| Compound | Space group | Case | Theory | Result |
|---|---|---|---|---|
| Ag1 Cu4 Ga2 Li1 S8 | Amm2, orthorhombic | pressurized to 10 GPa | optPBE-vdW | volume per atom 17 Å3/atom |
| Na2Tl3AgBr6 | C2/m | - | r2SCAN+rVV10 | mean atoms-in-molecules (AIM) basin volume for Na 9.6 Å³; mean atoms-in-molecules (AIM) basin volume for Tl 31.6 Å³; mean atoms-in-molecules (AIM) basin volume for Ag 20.8 Å³; mean atoms-in-molecules (AIM) basin volume for Br 37.2 Å³ |
| Nb2 O8 Ti1 Zn1 | P2, monoclinic | neutral oxygen vacancy (V(O)) (site 2 of 4), 24-atom supercell | r2SCAN | avg. 1NN radial relaxation around the defect (+ outward, − inward) 0.213 Å; maximum displacement of a host atom from its unrelaxed position 0.244 Å |
| O9 Sr3 Tc2 Zn1 | P-3m1, trigonal | - | r2SCAN | conduction-band effective mass 1.70 m0 |